Calculated properties

Formula, Symmetry, Method, Remark, Result
CsGdZnTe3, Cmcm, HSEsol, in its own antiferromagnetic order, total magnetic moment 0.00 μB per formula unit
orthorhombic Ag₂S, "Cmcm, orthorhombic", r²SCAN+rVV10, -, total spin moment per formula unit 0.00 μB